Computed values

Crystal	Space group	Method	Result
orthorhombic V$_{3}$GeN	Cmcm, No. 63	r2SCAN	cell volume V (Z = 4) 234.6 Å³; volume per atom 11.73 Å³
tetragonal Ti$_{3}$VFe$_{4}$	P4/mmm, No. 123	MACE-MPA-0 (machine-learned potential)	cell volume V (Z = 1) 101.5 Å³
orthorhombic YLuCo$_{2}$C$_{2}$	Fmmm, No. 69	PBEsol	cell volume V (Z = 8) 680.0 Å³
LaLuCl2Br4	C2	HSE06+D3	cell volume V (16 atoms) 593.7 Å³; volume per atom 37.11 Å³
trigonal YSiTe$_{3}$	P$\bar{3}$1m, No. 162	MACE-MPA-0+D3(BJ) (machine-learned potential)	cell volume V 320.3 Å³; number of atoms in the cell 10; volume per atom 32.03 Å³
orthorhombic PtIrNi$_{2}$Al$_{4}$	Amm2, No. 38	PBEsol	cell volume V 205.5 Å³; number of formula units Z 2
hexagonal BaO	P6$_{3}$/mmc, No. 194	r2SCAN+rVV10	cell volume V 98.20 Å³; number of formula units Z 2
trigonal Cd$_{4}$Hg$_{4}$Te$_{7}$Se	P3m1, No. 156	SevenNet-l3i5 (machine-learned potential)	cell volume V 575.8 Å³; number of formula units Z 1
orthorhombic Pt$_{3}$Ge$_{3}$BC	Amm2, No. 38	MACE-MPA-0 (machine-learned potential)	cell volume V 284.5 Å³; number of atoms in the cell 16; volume per atom 17.78 Å³
rhombohedral La$_{2}$MgGeO$_{6}$	R$\bar{3}$, No. 148	r2SCAN+U	cell volume V (hexagonal axes) 351.9 Å³; number of formula units Z 3; volume per atom 11.73 Å³
Ca3MoO6	C2/m	r2SCAN	cell volume V 260.4 Å³; number of atoms in the cell 20
hexagonal HfTaNb$_{4}$N$_{6}$	P$\bar{6}$m2, No. 187	PBEsol	cell volume V 127.0 Å³; number of formula units Z 1
trigonal LaPtBr	P$\bar{3}$m1, No. 164	vdW-DF3-opt1	cell volume V (6 atoms) 174.0 Å³
KCu2TaS4	Ama2	r2SCAN+rVV10	cell volume V (Z = 4) 731.8 Å³; volume per atom 22.87 Å³
Sc2ReIr	Fm-3m	r2SCAN	cell volume V (Z = 4) 267.8 Å³; volume per atom 16.74 Å³
orthorhombic In$_{4}$NAs$_{3}$	Pmm2, No. 25	HSE03+SOC	cell volume V (Z = 1) 197.2 Å³